Simulation summary

| Crystal | Space group | System | Theory | Remark | Result |
|---|---|---|---|---|---|
| Ca5Si2N6 | C2/m | H interstitial (H_i) | r2SCAN with HSE06 band edges | - | (1+/1−) CTL above the VBM 2.00 eV; (1+/1−) CTL below the CBM 1.73 eV |
| Cu4TeSe2S | I-4 | - | r2SCAN meta-GGA | - | σ_abs/V for a small spherical nanoparticle in water at λ = 400–700 nm 57 μm²/μm³; σ_abs/V for a small spherical nanoparticle in water at λ = 700–1350 nm 3.6 μm²/μm³ |
| monoclinic HfO2(10-1) covered by cubic KI(110) | - | - | r2SCAN+rVV10 | - | work of separation 0.632 J m⁻²; shortest interatomic distance across the interface 2.65 Å; interface dipole 0.00760 eV |
| Ga3IrRhNiTi3 | P-6 | - | r2SCAN meta-GGA | - | unscreened plasma energy of the conduction electrons 1.47 eV; lowest principal unscreened plasma frequency 0.89 eV; lowest bulk plasmon energy 14.05 eV; solar absorptance α_s (opaque) 43 %; T_vis of a 10 nm film 16 %; energy width ΔE of the hyperbolic window 0.00 eV |
| YbFe4Al8 | I4/mmm | - | r2SCAN meta-GGA | - | unscreened plasma energy of the conduction electrons 3.69 eV; lowest principal unscreened plasma frequency 2.96 eV; lowest bulk plasmon energy 17.40 eV; solar absorptance α_s (opaque) 43 %; T_vis of a 10 nm film 29 %; energy width ΔE of the hyperbolic window 0.00 eV |
| TlOsO3 | R-3 | (10-11) facet, 9.0 Å film | HSE06 hybrid DFT | - | surface electron affinity (EA) 3.6 eV |
| Mg4La3 | I4/mmm | - | r2SCAN meta-GGA | - | σ_abs/V for a small spherical nanoparticle in water at λ = 400–700 nm 18 μm²/μm³; σ_abs/V for a small spherical nanoparticle in water at λ = 700–1350 nm 4.1 μm²/μm³ |
| Ba2CN2ICl | Cm | - | r2SCAN+rVV10 shifted to the HSE06 gap | - | n_∞ 1.81; ε_inf 3.27; index of refraction at 589 nm 1.85; long-wavelength birefringence 0.198; 589 nm birefringence 0.218; Abbe value 31 |
| Pb2B2O5 | P21/c | (110) surface | r2SCAN+rVV10 | perhaps lowered by a distortion | E_surf 0.6 J m⁻² |
| ScSn2 on a BP(001) substrate | - | - | r2SCAN with HSE06 band edges | this method failed its lab check | n-type barrier height 1.03 eV; p-type barrier height 0.92 eV |
| 4H-silicon carbide | - | substitutional W impurity at the C site (WC), site 2b at 1/3 2/3 0.44 | HSE06 hybrid DFT | further charges may be stable | zero-phonon line energy E_ZPL for capture of a hole by the defect with charge 0 1.75 eV; structural relaxation energy after a defect of charge 0 captures a hole 0.24 eV; avg. phonon energy (h⁺ capture at q = 0) 86 meV; Huang–Rhys factor (lower bound) for hole capture in the 0 charge state 2.8; classical hole capture barrier from the configuration coordinate diagram (initial charge 0) 2.38 eV |
| TiMn7Ca7SrO23 | P1 | - | r2SCAN+U | - | average volume of strontium atoms by Bader partitioning 15.2 Å3; average volume of calcium atoms by Bader partitioning 11.2 Å3; average volume of manganese atoms by Bader partitioning 7.2 Å3; average volume of titanium atoms by Bader partitioning 7.8 Å3; average volume of oxygen atoms by Bader partitioning 12.1 Å3 |